{"formula": "ZnScGaSe3Te", "sg": "P1", "xc": "GGA-PBEsol", "mean clamped-ion dielectric constant": 7.825, "zero-frequency electronic refractive index (directional average)": 2.797}
{"formula": "Ca2GaSbO6", "sg": "I4/m", "xc": "r2SCAN meta-GGA", "mean clamped-ion dielectric constant": 3.890, "zero-frequency electronic refractive index (directional average)": 1.972, "birefringence Δn (n_e − n_o)": 0.019}
{"formula": "MgZn3Cl8", "sg": "C2", "xc": "GGA-PBEsol", "mean clamped-ion dielectric constant": 2.809, "zero-frequency electronic refractive index (directional average)": 1.676}
{"formula": "RbNaLiH3", "sg": "Imm2", "xc": "r²SCAN+D3(BJ)", "mean clamped-ion dielectric constant": 2.940, "zero-frequency electronic refractive index (directional average)": 1.715}
{"formula": "CuAlF4", "sg": "P-43m", "case": "at a pressure of 6 GPa", "xc": "GGA-PBEsol", "remark": "doubtful", "mean clamped-ion dielectric constant": 2.562, "zero-frequency electronic refractive index (directional average)": 1.601}
{"formula": "BaSrMgP2", "sg": "Cm", "xc": "r2SCAN meta-GGA", "mean clamped-ion dielectric constant": 7.199, "zero-frequency electronic refractive index (directional average)": 2.683}
{"formula": "Cu3AuI4", "sg": "P-43m", "xc": "N12", "remark": "doubtful", "mean clamped-ion dielectric constant": 6.657, "zero-frequency electronic refractive index (directional average)": 2.580}
{"formula": "BaAl2O4 (barium aluminum oxide)", "sg": "I41/a", "xc": "EV93", "mean clamped-ion dielectric constant": 3.670, "zero-frequency electronic refractive index (directional average)": 1.916, "birefringence Δn (n_e − n_o)": -0.024, "measured": "BaAl2O4 (P63): refractive index 1.683 (at 589 nm)"}
{"formula": "NaAg3ZrSe4", "sg": "P-43m", "xc": "DFT-LDA", "mean clamped-ion dielectric constant": 5.930, "zero-frequency electronic refractive index (directional average)": 2.435, "birefringence Δn (n_e − n_o)": 0.000}
{"formula": "Sc3Al3P2O6", "sg": "C2/m", "xc": "r²SCAN+D3(BJ)-ATM", "mean clamped-ion dielectric constant": 6.972, "zero-frequency electronic refractive index (directional average)": 2.640}
{"formula": "Ag2SnF6", "sg": "P-31m", "case": "in the Na2SnF6 lattice", "xc": "SG4", "remark": "doubtful", "mean clamped-ion dielectric constant": 3.207, "zero-frequency electronic refractive index (directional average)": 1.791}
{"formula": "PbTa2O6 (lead metatantalate)", "sg": "P4/mmm", "xc": "GGA-PBEsol", "mean clamped-ion dielectric constant": 6.126, "zero-frequency electronic refractive index (directional average)": 2.475, "birefringence Δn (n_e − n_o)": -0.068}
{"formula": "NaPtPS2O2", "sg": "Ima2", "xc": "r2SCAN meta-GGA", "mean clamped-ion dielectric constant": 3.439, "zero-frequency electronic refractive index (directional average)": 1.855}
{"formula": "Mg2Zn5STe6", "sg": "R3m", "xc": "GGA-PBEsol", "remark": "doubtful", "mean clamped-ion dielectric constant": 7.779, "average κ_L at 300 K [W/m·K]": 2.932, "κ_L perpendicular to c at 300 K [W/m·K]": 3.112, "c-axis component of the lattice thermal conductivity tensor at 300 K [W/m·K]": 2.571, "lattice thermal conductivity (κ_xx + κ_yy + κ_zz)/3 at 300 K with one isotope per element [W/m·K]": 2.982, "zero-frequency electronic refractive index (directional average)": 2.789}